Calculated properties

r2SCAN predicts that Hf6AuGa (Pm-3) has a hull distance of 82 meV atom⁻¹, a cohesive energy of 5.82 eV per atom, a density of states at the Fermi level of 0.85 per eV per atom, a bare Sommerfeld coefficient of 16.00 mJ/(mol K²), a density ρ of 13.84 g/cm^3 and a DFT+SOC formation energy of -0.279 eV per atom. r2SCAN gives Ca2RhIr3 (R-3m) a hull distance of 8 meV atom⁻¹, a cohesive energy of 5.68 eV per atom, a density of states at the Fermi level of 0.72 per eV per atom, a bare Sommerfeld coefficient of 10.14 mJ/(mol K²), a density ρ of 11.86 g/cm^3 and a DFT+SOC formation energy of -0.519 eV per atom. r2SCAN predicts that CuAl (I41/amd) has a hull distance of 103 meV atom⁻¹, a cohesive energy of 3.88 eV per atom, a density of states at the Fermi level of 0.33 per eV per atom, a bare Sommerfeld coefficient of 1.56 mJ/(mol K²) and a density ρ of 5.70 g/cm^3. Experiment gives CuAl (η, C2/m) a density of 5.31 g/cm³. PBEsol+DMFT predicts that Co5Ag3 (Pmm2) (on the lattice of Co5Pd3) has a coefficient of the T-linear term in the electronic heat capacity of 189.44 mJ/(mol K²).